[r²SCAN] NaNi₂Te₃ in P6₃/mmc, #194: volume of the conventional unit cell (12 atoms) = 270.5 Å³, volume per atom = 22.54 Å³
[PBEsol] lautite (CuAsS): unit cell volume (12 atoms) = 226.3 Å³
[PBEsol] dicobalt carbide in Pnnm, #58: unit cell volume (Z = 2) = 52.76 Å³
[PBEsol] Cd₃S₂Te in I4̄m2, #119: unit cell volume (12 atoms) = 329.7 Å³
[PBEsol] RhCo₄ in R3̄m, #166: volume of the unit cell (hexagonal axes) = 169.0 Å³, number of atoms in the cell = 15, volume per atom = 11.26 Å³
[HSE06] Hf3BN2 in Immm: cell volume (Z = 2) = 148.1 Å³
[r2SCAN+rVV10] HfTa2O7 in Ima2: conventional cell volume (Z = 4) = 484.8 Å³
[vdW-DF-cx] LaAu₂ZnGa in I4̄m2, #119 (remark: doubtful: it relaxed to a cell whose proportions differ from the given one's by over 8%): conventional cell volume = 206.5 Å³, number of formula units Z = 2
[r2SCAN+rVV10] Ba2SbBSe5 in C2/m: unit cell volume = 1116 Å³, number of atoms in the cell = 36
[PBEsol] rhombohedral lanthanum aluminum oxide: cell volume (hexagonal axes) = 323.7 Å³, number of atoms in the cell = 30
[PBEsol] Sr₂PbTiO₆ in P4mm, #99: unit-cell volume = 145.2 Å³, number of atoms in the cell = 10
[PBE] NaSc₂AgO₄ in C2/m, #12: volume of the unit cell (Z = 2) = 201.2 Å³, volume per atom = 12.58 Å³
[PBE] ordered Zn₂NI₀.₅Br₀.₅ in Pmc2₁, #26: cell volume V (16 atoms) = 313.6 Å³
[r²SCAN] wurtzite-derived Mg₂PN₃: unit cell volume = 258.7 Å³, number of formula units Z = 4, volume per atom = 10.78 Å³
[r2SCAN+D3(BJ)] In₂Ga₂TeSeS₂ in Cm, #8: unit-cell volume = 438.1 Å³, number of formula units Z = 2
[PBEsol] K₂CdSe₂O₆ in R3̄m, #166: unit cell volume (hexagonal axes, Z = 3) = 532.7 Å³
[r²SCAN] HfScIr₂ in Fm3̄m, #225: unit-cell volume = 273.2 Å³, number of atoms in the cell = 16
[r2SCAN+U] Co₂VO₄ in I4₁/amd, #141: conventional cell volume (Z = 4) = 293.7 Å³
[r2SCAN+rVV10] AgTa₂Te₄ in C2/m, #12: unit-cell volume = 351.3 Å³, number of atoms in the cell = 14
[r²SCAN] C15 LaNi₂ in Fd3̄m, #227: unit cell volume (24 atoms) = 390.8 Å³
[r²SCAN] La₂Cr₂CSi₂ in I4/mmm, #139: unit cell volume (Z = 2) = 264.0 Å³
[r²SCAN] RbK₂CeF₈ in I4̄m2, #119: unit-cell volume = 439.7 Å³, number of formula units Z = 2
[vdW-DF3-opt2] SnZn₃SSe₃ in Pmm2, #25: cell volume (8 atoms) = 199.7 Å³
[PET-OMat-S (machine-learned potential)] SrY₂Ni₄Ga₂ in C2/m, #12: volume of the unit cell = 338.7 Å³, number of atoms in the cell = 18
[PBEsol] TaPO5 in P4/nmm: volume of the conventional unit cell (Z = 2) = 167.5 Å³, volume per atom = 11.97 Å³
[PBEsol] monoclinic copper germanium sulphide: unit-cell volume = 430.6 Å³, number of atoms in the cell = 24, volume per atom = 17.94 Å³
[r²SCAN] Co₆BP₂ in P6̄2m, #189: unit cell volume = 89.28 Å³, number of formula units Z = 1
[r2SCAN+rVV10] LiSc₄Se₅ in I4/m, #87: unit cell volume = 399.6 Å³, number of formula units Z = 2, volume per atom = 19.98 Å³
[r²SCAN] platinum digermanide in Pa3̄, #205: cell volume V (Z = 4) = 223.3 Å³
[r²SCAN] ScPtCd in P6̄2m, #189: unit cell volume = 173.3 Å³, number of formula units Z = 3
[LDA] NaAgO in I4/mmm, #139: volume of the unit cell = 383.2 Å³, number of formula units Z = 8, volume per atom = 15.97 Å³
[r²SCAN] Cs₄AcPa₃O₁₂ in Im3̄m, #229: cell volume V (40 atoms) = 738.8 Å³